First-principles data

r2SCAN+U predicts that DyFe2PaO8 (I-4m2) has a distance to the next valence band of its spin of 0.12 eV. r2SCAN+U+rVV10 predicts that C2H6MnO6S (Fddd) has a distance to the next valence band of its spin of 0.00 eV. DFT (r2SCAN) gives AgCuScF₆ (C2/c, #15) a distance to the next valence band of its spin of 0.00 eV. r2SCAN+rVV10 gives ErMo(CN)₈·4H₂O (P4/nmm, #129) a distance to the next valence band of its spin of 0.90 eV.